DFT results

crystal & space group & theory & result \\
\hline
RbPCl6 & C2/m, No. 12 & AM05 & cell volume 522.1 Å³; number of atoms in the cell 16; volume per atom 32.63 Å³ \\
TaTi2Nb3Pt2 & C2 & DFT (PBEsol) & cell volume 262.2 Å³; number of atoms in the cell 16 \\
Ti5WZn2 & I4/mmm & HSE06 hybrid DFT & cell volume 257.9 Å³; number of atoms in the cell 16 \\
LiBaAs & Cmcm & DFT (PBEsol) & cell volume 368.0 Å³; number of formula units Z 4 \\
Pd$_2$SeS$_3$ & Pc & PET-MAD-S 1.6 (machine-learned potential) & cell volume 248.3 Å³; number of formula units Z 2 \\
InBPAs & P3m1 & r2SCAN meta-GGA & cell volume (4 atoms) 77.66 Å³ \\
TiPbO$_2$S & P4/mmm & r2SCAN meta-GGA & cell volume (Z = 1) 77.03 Å³; volume per atom 15.41 Å³ \\
HgTi(AsO4)2 & C2/m, No. 12 & r2SCAN meta-GGA & cell volume 345.8 Å³; number of formula units Z 2; volume per atom 14.41 Å³ \\
Al$_5$W$_2$Nb & P4/mmm & r2SCAN meta-GGA & cell volume 123.4 Å³; number of formula units Z 1 \\
SnSiGe$_2$O$_8$ & P$\bar{1}$ & SevenNet-0 (machine-learned potential) & cell volume 119.5 Å³; number of formula units Z 1 \\
Li$_4$Ge$_2$S$_5$O & Cm & HSE06 hybrid DFT & cell volume 434.4 Å³; number of atoms in the cell 24 \\
MoWTaTi & Pm & DFT-LDA & cell volume (4 atoms) 62.84 Å³; volume per atom 15.71 Å³ \\